Computed values

We ran PBE on CdGa5P4 (R3m) and found that its unit cell volume (hexagonal axes) is 678.4 Å³, its number of atoms in the cell is 30 and its volume per atom is 22.61 Å³. We ran PET-OMat-S (machine-learned potential) on Zr2RhCu3Al2 (P3m1) and found that its unit-cell volume is 127.0 Å³, its number of atoms in the cell is 8 and its volume per atom is 15.88 Å³. When rhombohedral cesium germanium chloride (R3m) is calculated with PBEsol, the conventional cell volume (hexagonal axes, Z = 3) is 449.1 Å³. We ran rVV10 on Al2Cu (P-3m1) and found that its volume of the unit cell (3 atoms) is 44.32 Å³. We ran r2SCAN on NiPt3Te4 (Fmmm) and found that its unit-cell volume (Z = 4) is 824.2 Å³. We ran r2SCAN on Hf12Ga4Sn5B12 (P31m) and found that its unit cell volume is 496.0 Å³ and its number of formula units Z is 1. When La3Ni2N3P2 (I4/mmm) is calculated with PET-OMat-S (machine-learned potential), the volume of the conventional unit cell (20 atoms) is 311.7 Å³ and the volume per atom is 15.58 Å³. We ran r2SCAN on YAsS (I4/mmm) and found that its cell volume V is 249.2 Å³ and its number of formula units Z is 4. We ran r2SCAN on Mg2P (P-3m1) and found that its unit cell volume (6 atoms) is 138.5 Å³ and its volume per atom is 23.08 Å³. We ran PBE on Zr2TiMo3 (P63/mmc) and found that its conventional cell volume is 220.7 Å³ and its number of atoms in the cell is 12. When silicon (Si) (C2/m) is calculated with Tersoff (force field), the volume of the conventional unit cell (16 atoms) is 335.8 Å³. When Cs4CoO2I2 (Immm) is calculated with r2SCAN+rVV10, the unit-cell volume (Z = 4) is 1428 Å³.